Crystal & Space group & Functional & Largest atomic magnetic moment [Bohr magnetons] & Spontaneous magnetization [T] & Energy of the lowest non-ferromagnetic order relative to the ferromagnetic state [meV per magnetic atom] \\
\hline
triclinic Hg$_{8}$Cd$_{3}$FeTe$_{12}$ & #1 & r2SCAN+rVV10 & 3.34 & 0.00 & -13 \\